In$_{4}$Co$_{4}$BiSb$_{3}$ (P$\bar{4}$3m, cubic), -1% uniaxial deformation along [110]
functional: PBEsol
lowest optical phonon at the zone centre (negative if imaginary): 59.95 cm⁻¹

Li3TaSe2Te2 (Cmm2)
functional: r2SCAN
lowest optical phonon at the zone centre (negative if imaginary): 40.79 cm⁻¹
mean electronic relative permittivity: 3.643
long-wavelength refractive index (mean over directions): 1.909

Co$_{3}$Ag$_{2}$Cu$_{2}$ (Cm, monoclinic)
functional: MACE-MPA-0 (machine-learned potential)
lowest optical phonon at the zone centre (negative if imaginary): 69.43 cm⁻¹

Ti3Mo3Ge2Si (P-62m), -2% uniaxial strain along [0001]
functional: PBEsol
lowest optical phonon at the zone centre (negative if imaginary): 130.7 cm⁻¹

Mg$_{3}$Zn$_{2}$Cu (Cmmm, orthorhombic), at the lattice parameters of Mg$_{3}$Au$_{2}$Cu
functional: r2SCAN
lowest optical phonon at the zone centre (negative if imaginary): 32.09 cm⁻¹

K2NaLiSSe (Pmm2), +1% biaxial strain in the (100) plane
functional: r²SCAN+D3(BJ)
lowest optical phonon at the zone centre (negative if imaginary): 76.67 cm⁻¹
mean electronic relative permittivity: 3.466
long-wavelength refractive index (mean over directions): 1.862

ordered Mg$_{0.5}$Hg$_{0.5}$S (P3m1, trigonal), +1.5% uniaxial deformation along [1$\bar{1}$00]
functional: PBEsol
lowest optical phonon at the zone centre (negative if imaginary): 23.22 cm⁻¹

Ni$_{3}$Sn$_{2}$Bi (Cmcm, orthorhombic)
functional: PET-OMat-S (machine-learned potential)
lowest optical phonon at the zone centre (negative if imaginary): 72.73 cm⁻¹

InGa$_{3}$Al$_{2}$P$_{6}$ (C222, orthorhombic)
functional: r2SCAN
lowest optical phonon at the zone centre (negative if imaginary): 88.29 cm⁻¹
mean lattice thermal conductivity at 300 K: 32.76 W/(m K)
mean lattice thermal conductivity at 300 K with a single isotope of each element: 33.22 W/(m K)

TiIr$_{2}$Ga (I4/mmm, tetragonal)
functional: PBEsol
lowest optical phonon at the zone centre (negative if imaginary): 117.3 cm⁻¹

TaAs (I41md), +1.5% shear strain between [001] and [110]
functional: r2SCAN
lowest optical phonon at the zone centre (negative if imaginary): 124.3 cm⁻¹

In4AlN5 (R3m)
functional: GFN1-xTB (tight binding)
lowest optical phonon at the zone centre (negative if imaginary): 43.10 cm⁻¹

ZrTiCu (P4/nmm, tetragonal)
functional: SevenNet-l3i5 (machine-learned potential)
lowest optical phonon at the zone centre (negative if imaginary): 79.89 cm⁻¹

Rb$_{2}$InAuH$_{6}$ (I4/mmm, tetragonal)
functional: PET-MAD-S 1.6 (machine-learned potential)
lowest optical phonon at the zone centre (negative if imaginary): 83.13 cm⁻¹

Zr$_{3}$PtPd$_{2}$Al$_{3}$ (P$\bar{6}$2m, hexagonal)
functional: SevenNet-0 (machine-learned potential)
lowest optical phonon at the zone centre (negative if imaginary): 58.17 cm⁻¹

Cs$_{2}$NaCdF$_{6}$ (Fm$\bar{3}$m, cubic), (001) in-plane biaxial strain of +3.6%, no out-of-plane cell relaxation
functional: PET-MAD-S 1.6 (machine-learned potential)
lowest optical phonon at the zone centre (negative if imaginary): 58.77 cm⁻¹

BaMgAlSn$_{2}$ (I$\bar{4}$m2, tetragonal), [001], [100] shear strain component = +1.5%
functional: HSE06
lowest optical phonon at the zone centre (negative if imaginary): 41.38 cm⁻¹

LiNbO3-type ZnSnO$_{3}$ (R3c, rhombohedral), +4.5% uniaxial deformation along [1$\bar{1}$00]
functional: PBEsol
lowest optical phonon at the zone centre (negative if imaginary): 104.4 cm⁻¹

NiPtAl$_{2}$ (P4/mmm, tetragonal), -1.6% uniaxial deformation along [001]
functional: HSE06
lowest optical phonon at the zone centre (negative if imaginary): 101.7 cm⁻¹

CaCuO$_{2}$ (P4/mmm, tetragonal)
functional: MACE-MPA-0 (machine-learned potential)
lowest optical phonon at the zone centre (negative if imaginary): 104.7 cm⁻¹

GeSbSe$_{3}$ (R$\bar{3}$, rhombohedral), +0.5% uniaxial deformation along [1$\bar{1}$00]
functional: PET-OMat-S+D3(BJ) (machine-learned potential)
lowest optical phonon at the zone centre (negative if imaginary): 35.86 cm⁻¹

fluorite-type AuIn$_{2}$, (110) in-plane biaxial strain of +1%, no out-of-plane cell relaxation
functional: r2SCAN
lowest optical phonon at the zone centre (negative if imaginary): 108.3 cm⁻¹

cooperite (PtS)
functional: BEEF-vdW
lowest optical phonon at the zone centre (negative if imaginary): 100.7 cm⁻¹

Tl$_{3}$ClBr$_{2}$ (P$\bar{3}$m1, trigonal)
functional: r2SCAN
lowest optical phonon at the zone centre (negative if imaginary): 29.38 cm⁻¹